Computed values

crystal  symmetry  case  method  remark  result
MnSbO4  P2/c, no. 13  -  HLE17  -  computed band gap 0.0 eV
Na3Sb(0001) on a MoSe2(0001) substrate  -  -  r2SCAN+rVV10  -  work of separation 0.411 J/m²; shortest distance across 2.98 Å; interface dipole -1.59 eV
Hf4NiP  P4/mcc, no. 124  -  r²SCAN  -  electrons per atom (filled shells, Hf 5d) 3.1; band centre from the Fermi level (filled shells, Hf 5d) -1.92 eV; electrons per atom (filled shells, Ni 3d) 8.7; band centre from the Fermi level (filled shells, Ni 3d) -2.55 eV; electrons per atom (filled shells, P 3p) 3.6; band centre from the Fermi level (filled shells, P 3p) -4.60 eV
C12H10CdN2O8  P2/c, no. 13  F_O defect, Wyckoff 4g, x = 0.04, y = 0.2, z = 0.61, equilibrium with the decomposition phases  r2SCAN+rVV10 with HSE06 band edges  further charges may be stable  formation energy with Fermi level at valence band top (charge +1) -1.02 eV
CuNiS4  C2/c, no. 15  -  r2SCAN+rVV10  -  bulk modulus 38 GPa
Ba3Ag9Al2  Immm, no. 71  -  r²SCAN  -  colour CIELAB (L*) 82; colour CIELAB (a*) 0.00; colour CIELAB (b*) 4; colour CIELAB (C*) 4
Ra3CeSe7  Imm2, no. 44  -  r2SCAN+rVV10  -  electrons per atom (filled shells, Ce 5d) 2.1; electrons per atom (filled shells, Ce 4f) 1.1; band centre from the valence band top (filled shells, Ce 4f) -0.65 eV; electrons per atom (filled shells, Se 4p) 4.8; band centre from the valence band top (filled shells, Se 4p) -1.68 eV
Bi6VO12  R-3  -  r²SCAN  -  bulk modulus 86 GPa
AuPS2  Pm, no. 6  -  PBEsol+D3  -  computed band gap 0.5 eV
ThSi2-type BaGe2  -  -  HSE06  -  density of states within about 0.2 eV of the Fermi level 0.270 states/eV per atom
Sn(100) on a NbO(110) substrate  -  -  r2SCAN+rVV10  -  work of separation 1.51 J/m²; shortest distance across 2.68 Å; contact potential 1.57 eV
SrCrNiAs2  I-4m2, no. 119  -  r²SCAN  -  elastic constant (C11) 139 GPa; elastic constant (C12) 35.2 GPa; elastic constant (C13) 45.2 GPa; elastic constant (C33) 90.2 GPa; elastic constant (C44) 28.3 GPa; elastic constant (C66) 50.3 GPa
Sc4RhPd2Au  R-3m  -  r²SCAN  -  interband ε2 (0.5 eV) 51; interband ε2 (0.75 eV) 31; interband ε2 (1 eV) 17; interband ε2 (1.25 eV) 11; interband ε2 (1.5 eV) 7.5; interband ε2 (2 eV) 7.5
NaAg3S2  Fd-3m, no. 227  -  r²SCAN  -  electrons per atom (filled shells, Ag 4d) 9.8; band centre from the valence band top (filled shells, Ag 4d) -3.77 eV; electrons per atom (filled shells, S 3p) 5.0; band centre from the valence band top (filled shells, S 3p) -2.64 eV
YNi2Zn  Pmma, no. 51  -  r²SCAN  -  nearest neighbours (Ni–Ni) 2.44 Å; nearest neighbours (Ni–Zn) 2.45 Å; nearest neighbours (Y–Ni) 2.70 Å
Cu5Co2Ni5  C2/m  -  HSE06  -  density of states within about 0.4 eV of the Fermi level 0.263 states/eV per atom; spin polarisation near the Fermi level -15.61 %; largest spin moment on one atom 2.195 μB
MgRh2Ga  P4/mmm, no. 123  -  r²SCAN  -  bulk modulus 162 GPa
CsLiGa2H8  R-3, no. 148  -  HSE06  -  computed least direct gap 6.31 eV; computed band gap with spin-orbit coupling 6.14 eV
C14H17N3O4  P-1, no. 2  -  r2SCAN+rVV10  -  nearest neighbours (H–O) 0.97 Å; nearest neighbours (H–N) 1.03 Å; nearest neighbours (C–H) 1.08 Å; nearest neighbours (C–O) 1.24 Å; nearest neighbours (C–N) 1.29 Å; nearest neighbours (C–C) 1.38 Å
Zr2CuAs  P21/m, no. 11  -  r²SCAN  -  mean interband ε2 from 800 to 2500 nm 21
La8Ge3Se5  R-3m, no. 166  -  r2SCAN+rVV10  -  formation energy -1.9 eV per atom
Ca2AuIn  P4/mmm, no. 123  -  r²SCAN  -  mean Bader basin volume (Ca) 14.7 Å³; mean Bader basin volume (Au) 34.7 Å³; mean Bader basin volume (In) 39.5 Å³
Na6WP4  P63mc, no. 186  temperature: 600, bands: hse06, doping: 19  Boltzmann transport at a constant relaxation time (r2SCAN's bands fitted to HSE06's, with spin-orbit coupling)  -  Seebeck coefficient with 10¹⁹ holes per cm³ at 600 K from the bands alone 568 μV/K; conductivity mass with 10¹⁹ holes per cm³ at 600 K 3.16 mₑ; complexity factor with 10¹⁹ holes per cm³ at 600 K 1.5; peak power factor with holes at 600 K for 10 fs 23.9 μW/(cm K²); peak power factor with holes at 600 K for 10 fs along the best axis 47.4 μW/(cm K²); ratio of the best axis's peak power factor with holes at 600 K to the worst axis's at that doping 3.8
Cu2SnTe3(010) on a GaAs(100) substrate  -  -  r2SCAN+rVV10  -  shortest distance across 2.29 Å; interface dipole -0.966 eV